DFT results

Cs1 O6 Te2 [Fd-3m] by DFT (r2SCAN) -> plasmonic FOM (−Re ε/Im ε) at 633 nm 0.50, opaque-surface solar absorptance α_sol 66 %, daylight transmission at 10 nm thickness 95 %, mean imaginary part of the interband dielectric function from 800 to 2500 nm 11